## Y6InSi2 (Immm)
r2SCAN meta-GGA results
3p-projected electron count per Si site in the occupied bands: 3.1
Si 3p-band center vs. E_F (occupied states): -2.60 eV